Computed values

According to PBEsol, Ta4InGeN2 (P-6m2) has a formation enthalpy of -0.61 eV atom⁻¹.
At the r2SCAN level, tetragonal Fe3CuAl4 (No. 123) shows a net magnetization of 0.00 μ_B/atom.
According to HSE06+SOC, electrons in rhombohedral CsGeBr3 has a maximum power factor per unit relaxation time (PF/τ) at 300 K of 10 ×10¹⁰ W/(m K² s), a maximum power factor per unit relaxation time (PF/τ) at 600 K of 41 ×10¹⁰ W/(m K² s) and a maximum power factor per unit relaxation time (PF/τ) at 900 K of 84 ×10¹⁰ W/(m K² s).
According to r2SCAN, tetragonal LaZr2Ir2 (No. 139) has a nearest-neighbour spacing d(Ir–Ir) of 2.62 angstrom, a nearest-neighbour Zr–Ir distance of 2.69 angstrom and a nearest-neighbour La–Ir distance of 3.48 angstrom.
According to PBEsol, trigonal In3Al3P5N (No. 156) has a lowest Γ-point phonon frequency excluding acoustic modes (imaginary reported as negative) of 38.61 cm-1.
At the r2SCAN+U level, the (001) surface plane of monoclinic CaFeF5 (No. 14) shows a surface energy per unit area of 0.47 J/m².
At the r2SCAN with HSE06's shift level, glassy As31S25Sb26Se18 (remark: a learned potential made the glass; this method failed a lab check: Tauc gap, between like materials) shows a theoretical Tauc band gap of 1.166 eV.
At the r2SCAN+rVV10 shifted to the HSE06 gap level, C18H16Cl4N2O2 (P-1) shows a theoretical absorption threshold measured from the band-gap energy of 0.07 eV, a photon energy at which the direct absorption coefficient reaches 10 μm⁻¹ of 2.69 eV, a direct optical absorption coefficient α at λ = 589 nm of 0.00 per μm and a maximum theoretical PV efficiency for a 0.5-micrometer-thick absorber (direct absorption only) of 10.7 %.
According to r2SCAN, orthorhombic Ca7Sn3N2 (No. 65) has an average Bader volume per Ca atom of 14.8 Å3, an average Bader volume per Sn atom of 48.0 Å3 and an average Bader volume per N atom of 20.5 Å3.
According to r2SCAN, orthorhombic Sm2SiO4Se (No. 57) (remark: 4f moments left out) has a net magnetization of 0.00 μ_B/atom.
At the r2SCAN+rVV10 level, triclinic NiSb2Te5 (No. 2) shows a formation enthalpy of -0.15 eV atom⁻¹.
At the r2SCAN with HSE06 band edges level, a nitrogen monovacancy in tetragonal Li8N2Te (No. 109) (defect formation energy minimized over growth conditions) shows a defect formation enthalpy with the Fermi energy at midgap of 0.82 eV.
According to r2SCAN, tetragonal Y2IrPdC (No. 123) has a 4d-projected local density of states at the Fermi level per eV per yttrium atom of 0.41, a 5d-projected local density of states at the Fermi level per eV per iridium atom of 0.34, a 4d-projected local density of states at the Fermi level per eV per palladium atom of 0.19 and a 2p-projected local density of states at the Fermi level per eV per carbon atom of 0.17.
According to r2SCAN+U+rVV10, Ag2MnCl6 (R-3) has a spin splitting between the valence band edges of 0.01 eV and a width of the fully spin-polarized energy window above the CBM of 1.94 eV.
At the PBEsol+DMFT at 600 K with a fixed double counting level, cubic Pd3Bi2S2 (No. 199) shows a smaller of the magnetic-ion shares of the valence and conduction band edge states in DMFT, taken as 0 when no gap exists or a wide band sets it of 0.00 %.
According to r2SCAN with HSE06 band edges, an aluminum monovacancy in tetragonal BeAl2SiN4 (No. 121) has a (3-/2-) triple acceptor level above the valence band of 3.71 eV and a (3-/2-) triple acceptor level below the conduction band of 0.98 eV.
At the PBEsol level, Na3PS4 (Pmn21) shows a median of the optical transition energies of 6.984 eV.
According to r2SCAN, orthorhombic Pb5Zr3Ti2O15 (No. 35) has an average Bader volume per Pb atom of 20.7 Å3, an average Bader volume per Zr atom of 10.1 Å3, an average Bader volume per Ti atom of 7.3 Å3 and an average Bader volume per O atom of 13.4 Å3.
According to r2SCAN, Hf2Zn3Al (Pmm2) has a free-carrier plasma frequency of 3.91 eV, a Fermi velocity vF (rms) of 4.97 ×10⁵ m/s, a product of resistivity and mean free path of 16.4 ×10⁻¹⁶ Ω m², a minimum unscreened plasma frequency of 3.43 eV, a largest intraband plasma frequency of 4.73 eV and a best-axis ρλ of 11.6 ×10⁻¹⁶ Ω m².
At the r2SCAN level, YScZr (C2/m) shows a ρλ figure of merit along the worst transport axis of 33.0 ×10⁻¹⁶ Ω m².
According to r2SCAN, rhombohedral YZnPO (No. 166) has a sum of the elastic compliance constants s11 and s12 at 0 K of 4.13 1/TPa, a S13 at 0 K of -1.19 1/TPa and a S33 at 0 K of 5.94 1/TPa.
At the r2SCAN level, HfZrO4 (No. 109) (evaluated at temperature T = 600 K) shows a cutoff frequency for 50% of the phonon heat transport of 74 cm-1 and a cutoff frequency for 90% of the phonon heat transport of 253 cm-1.
At the r2SCAN+rVV10 level, glassy In0.71Zn0.18Ga0.11O1.41 (remark: a learned potential made the glass) shows a material density of 6.633 g/cm³, a Young modulus of 108.578 GPa, an average cation CN of 5.305, an average bond distance of 2.116 angstrom and an energy of formation from the elements of -1.769 eV atom⁻¹.
According to r2SCAN+SOC, BiTeSe (C2/m) (remark: The undoped crystal's own electrons and holes change the coefficient by 10 μV/K or more up to 10¹⁹ per cm³ at 600 K and up to 10²⁰ at 900 K, and the second set's often at heavier doping and lower temperature too. Those values hang on the gap, and on giving electrons and holes the same relaxation time. r2SCAN usually makes a gap too narrow. HSE06 gives these bands a gap of 0.33 eV) has a 300 K intrinsic carrier concentration of 8.6e+16 per cm³, a 600 K intrinsic carrier concentration of 5e+18 per cm³ and a 900 K intrinsic carrier concentration of 2.9e+19 per cm³.